{"compound": "brownmillerite dicalcium aluminate", "system": "at 600 kelvin", "method": "r2SCAN", "frequency at which the normalised accumulated lattice thermal conductivity reaches 50% [cm^-1]": 92, "frequency at which the normalised accumulated lattice thermal conductivity reaches 90% [cm^-1]": 547}
{"compound": "GaO", "space_group": "Immm", "method": "r2SCAN", "E_form [eV/atom]": -1.70}
{"compound": "Sb₁₆S₈₄ glass (at.%)", "method": "r2SCAN+rVV10", "remark": "a learned potential made the glass", "density ρ [g/cm³]": 2.83}
{"compound": "SrNiIrAs2", "space_group": "I-4m2", "method": "r2SCAN", "shear modulus [GPa]": 31.0, "modulus of elasticity in tension [GPa]": 82.9, "Poisson's coefficient ν": 0.34, "density ρ [g/cm³]": 8.36, "K [GPa]": 82.3, "universal elastic anisotropy index": 0.66}
{"compound": "Al-Zr-Sn compound AlZr₂Sn", "space_group": "I4/mmm", "method": "r2SCAN-L", "E_form [eV/atom]": -0.44}
{"compound": "Al1 C2 Ga1 N2 Si2", "space_group": "Pm", "method": "r2SCAN", "net spin moment [μ_B/atom]": 0.00}
{"compound": "strontium gold phosphide (SrAu₂P₄)", "space_group": "Fddd", "method": "r2SCAN+SOC", "remark": "The undoped crystal's own electrons and holes change the coefficient by 10 μV/K or more up to 10¹⁸ per cm³ at 300 K, up to 10¹⁹ at 600 K and up to 10²⁰ at 900 K, and the second set's often at heavier doping and lower temperature too. Those values hang on the gap, and on giving electrons and holes the same relaxation time. r2SCAN usually makes a gap too narrow. HSE06 gives these bands a gap of 0.45 eV", "300 K conductivity-to-relaxation-time ratio (undoped) [×10¹⁸ per Ω m s]": 0.073, "600 K conductivity-to-relaxation-time ratio (undoped) [×10¹⁸ per Ω m s]": 1.4, "900 K conductivity-to-relaxation-time ratio (undoped) [×10¹⁸ per Ω m s]": 5.0}
{"compound": "zirconium platinum nitride (Zr₂PtN)", "space_group": "Cmcm", "method": "r2SCAN", "ρλ along the worst axis [×10⁻¹⁶ Ω m²]": 19.4}
{"compound": "Pt-Ag-Zn compound Pt₂AgZn₂", "space_group": "P4/mbm", "method": "r2SCAN", "mean Bader charge on platinum atoms [e]": -0.71, "mean Bader charge on silver atoms [e]": 0.18, "mean Bader charge on zinc atoms [e]": 0.62}
{"compound": "CaCoNiGe2", "space_group": "I-4m2", "system": "neutral Ge interstitial, 25-atom cell", "method": "LDA", "mean density of states in a window of roughly ±0.4 eV centred on EF [states/eV per atom]": 0.669, "total spin moment per cell [μB]": 0.078, "largest local spin magnetic moment μ_spin [μB]": 0.022}
{"compound": "Ir4CuGa3", "space_group": "I4/mmm", "method": "PET-OMat-S (machine-learned potential)", "lowest optical phonon frequency at Γ (imaginary shown as negative) [cm^-1]": 83.77}
{"compound": "cadmium mercury telluride (CdHg₃Te₄)", "space_group": "Pmm2", "method": "SCAN", "E_form [eV/atom]": -0.24}
{"compound": "Ge2 O6 V1 Zn1", "space_group": "P2₁/c", "method": "HSE06", "max abs(m) in V atomic spheres [μB]": 2.24}
{"compound": "titanium iridium oxide (Ti₄Ir₂O)", "space_group": "Fd3̄m", "system": "(100) slab, terminated by half a layer of Ti over Ti", "method": "r2SCAN", "displacement of surface titanium atoms away from the middle of the slab [Å]": -0.38}
{"compound": "lithium praseodymium germanide (Li₈Pr₇Ge₁₀)", "space_group": "Cmmm", "method": "r2SCAN", "shear modulus [GPa]": 49.0, "modulus of elasticity in tension [GPa]": 117, "Poisson's coefficient ν": 0.19, "density ρ [g/cm³]": 5.63, "K [GPa]": 62.5, "universal elastic anisotropy index": 0.30}
{"compound": "orthorhombic stannous fluoride", "system": "hole transport", "method": "r2SCAN+SOC", "thermopower at 600 K for a doping level of 1e+18 cm⁻³ [μV K⁻¹]": 640, "thermopower at 600 K for a doping level of 1e+19 cm⁻³ [μV K⁻¹]": 442, "thermopower at 600 K for a doping level of 1e+20 cm⁻³ [μV K⁻¹]": 250, "thermopower at 600 K for a doping level of 1e+21 cm⁻³ [μV K⁻¹]": 92}
{"compound": "indium gallium thorium bromide (InGaThBr₆)", "space_group": "P3̄1c", "method": "r2SCAN+rVV10", "atomic volume [Å³ per atom]": 37.4}
{"compound": "3R beta-copper(I) thiocyanate", "system": "Mg_{Cu}", "method": "HSE06", "(−1/+1) defect level above the top of the valence band [eV]": 1.47, "(−1/+1) defect level below the bottom of the conduction band [eV]": 1.95}
{"compound": "In3Te4", "space_group": "R-3m", "system": "+6.75% shear strain between [11-20] and [0001]", "method": "r2SCAN", "mean density of states in a window of roughly ±0.2 eV centred on EF [states/eV per atom]": 0.194}
{"compound": "potassium palladium indium oxide (K₃PdIn₂O₆)", "space_group": "C2/m", "method": "r2SCAN", "net spin moment [μ_B/atom]": 0.00}
{"compound": "yttrium iridium platinum silicide (Y₂Ir₃PtSi₄)", "space_group": "P4̄m2", "method": "r2SCAN", "atomic volume [Å³ per atom]": 16.7}
{"compound": "Cu-Zn compound Cu₆Zn", "space_group": "R3̄", "method": "r2SCAN", "Tc (μ* = 0.10) [K]": 0.00, "Tc (μ* = 0.16) [K]": 0.00}
{"compound": "gadolinium scandate (001) on top of barium magnesium tungstate (110)", "method": "r2SCAN+rVV10", "work of interfacial separation [J m-2]": 1.54, "shortest interatomic distance across the interface [Å]": 2.10, "interface dipole potential step ΔV [eV]": -0.17}
{"compound": "I3 La2 N1", "space_group": "C2/m", "system": "at 300 kelvin", "method": "r2SCAN+rVV10", "median mean free path (MFP) of heat-conducting phonons [nm]": 17, "median group velocity of heat-carrying phonons [km/s]": 1.5, "κ-weighted median phonon relaxation time [ps]": 11}